TiTa2Ge2Si4 (space group #21) by r²SCAN+SOC -> cell volume (18 atoms) 266.2 Å³
PbCuAsS3 (space group #31) by vdW-DF2 -> cell volume 632.2 Å³, number of atoms in the cell 24
molybdenum digermanide (space group #62) by SevenNet-0 (machine-learned potential) -> cell volume (12 atoms) 193.6 Å³
La2PtAgGe4 (space group Amm2) by r²SCAN -> cell volume 348.3 Å³, number of formula units Z 2
LaFe6Co6B6 (space group R-3m) by GGA-PBE -> cell volume (hexagonal axes, Z = 3) 582.5 Å³
MgCu3O4 (space group #215) by LDA (remark: doubtful) -> cell volume 88.00 Å³, number of formula units Z 1
LaCe3Pm2N6 (space group C2/m) by r²SCAN -> cell volume (24 atoms) 400.8 Å³
LaScAs2Te2 (space group Pmn21) by HSE -> cell volume (Z = 2) 302.9 Å³
HfTi3O8 (space group #71) by GGA-PBE -> cell volume 536.9 Å³, number of atoms in the cell 48, volume per atom 11.19 Å³
YBiCl6 (space group #147) by r²SCAN+D4 -> cell volume 393.0 Å³, number of formula units Z 2
KSn2AsBr2 (space group #187) by PET-MAD-S 1.6 (machine-learned potential) -> cell volume 186.0 Å³, number of formula units Z 1, volume per atom 31.01 Å³
cobalt metavanadate (space group #5) by r²SCAN -> cell volume 392.6 Å³, number of atoms in the cell 18
AcPtPb (space group #194) by r²SCAN -> cell volume (Z = 2) 171.1 Å³, volume per atom 28.51 Å³
BaO (space group P63mc) by r²SCAN+rVV10+SOC -> cell volume 191.2 Å³, number of formula units Z 4
TiCuAl3 (space group P3m1) by EAM (force field) -> cell volume 87.90 Å³, number of atoms in the cell 5
PtAu (space group #187) by EAM (force field) -> cell volume (2 atoms) 32.18 Å³, volume per atom 16.09 Å³